First-principles data

Hg6Cs2S7 (P4_2nm), using the r2SCAN-rVV10 relaxed structure by B3LYP → calculated energy band gap 1.82 eV [measured: band gap 1.64 eV (direct)]
CoMgY2 (P4/mmm) by DFT (r2SCAN) → cobalt electric field gradient (V_zz) 1.02 ×10²¹ V/m², (V_xx − V_yy)/V_zz at the Co site 0.00, magnitude of the Co quadrupole coupling constant 10.3 MHz, highest nuclear quadrupole resonance frequency of cobalt 2.21 MHz
KAtCl4 (I4/mcm) by r²SCAN+rVV10 → electron effective mass m_n* (density of states) 1.8 mₑ, N_C (300 K) 6e+19 cm^-3, CB1–CB2 separation 0.01 eV, m_h* 23 mₑ, hole DOS effective mass 22 mₑ, valence band effective density of states N_v at 300 K 2.6e+21 cm^-3
SnNa8P4 (Fd-3m) by DFT (r2SCAN) → distance to the convex hull 0.0 meV atom⁻¹, atomization energy per atom 2.45 eV/atom, mass density 2.25 g/cm^3, ΔE_f with SOC -0.496 eV/atom
hilgardite-type Ca2B5O9Br by r²SCAN shifted to the HSE06 gap → real part of the refractive index for E ∥ a at 589 nm 1.66, refractive index n_b at 589 nm 1.66, n_c(589 nm) 1.67
Rh2Sr5Sb (I4/mcm) by DFT (r2SCAN) → net spin moment with SOC 0.63 μB per formula unit
Te2O3F3 (R-3) by r²SCAN+rVV10 → electron effective mass m_n* (density of states) 2.1 mₑ, N_C (300 K) 7.7e+19 cm^-3, CB1–CB2 separation 0.00 eV, m_h* 17 mₑ, hole DOS effective mass 17 mₑ, valence band effective density of states N_v at 300 K 1.7e+21 cm^-3
KRbC2 (Pnma) by DFT (r2SCAN) → magnitude of the K quadrupole coupling constant 2.44 MHz, highest nuclear quadrupole resonance frequency of potassium 1.33 MHz, carbon electric field gradient (V_zz) -6.60 ×10²¹ V/m², (V_xx − V_yy)/V_zz at the C site 0.01
CaMn4Sn6 (I-42m) by DFT (r2SCAN) → magnitude of the Mn quadrupole coupling constant 40.8 MHz, highest nuclear quadrupole resonance frequency of manganese 10.9 MHz
Cd2SnTe3 (Ama2) by HISS+SOC → calculated energy band gap 0.00 eV
Ag6AuIn2 (C2/m) by DFT (r2SCAN) → 450 nm reflectance 71 %, 550 nm reflectance 76 %, 633 nm reflectance 79 %, 650 nm reflectance 79 %
hafnium zirconate (HfZrO4) (Pc), La_Zr–Sc_Hf, ordered alloy structure by DFT (r2SCAN) (remark: the host may rearrange around La_Zr–Sc_Hf(+2); the host may rearrange around La_Zr(+1); the host may rearrange around Sc_Hf(+1)) → E_b for (La_Zr-Sc_Hf)²⁺ formed from La_Zr⁺ + Sc_Hf⁺ (> 0 is attractive) 0.59 eV